r2SCAN+rVV10 predicts that NbSe3 (P21/m) has an elastic constant (C46) of 0.1 GPa.

r2SCAN+rVV10 predicts that Au2 Ba1 Se4 Sn1 (I222, #23) has an elastic constant (C11) of 68.2 GPa, an elastic constant (C12) of 33.2 GPa, an elastic constant (C13) of 19.3 GPa, an elastic constant (C22) of 36.7 GPa, an elastic constant (C23) of 24.1 GPa and an elastic constant (C33) of 42.3 GPa.